r2SCAN with HSE06 band edges predicts that aluminum substituting for zinc (AlZn) in Mg2CdZnS4 (space group I-42m) (under the most favorable growth conditions for the defect) has a formation energy (charge +1, Fermi level at VBM) of -2.32 eV, a formation energy (charge 0, Fermi level at VBM) of 1.08 eV and a formation energy (charge -1, Fermi level at VBM) of 5.19 eV.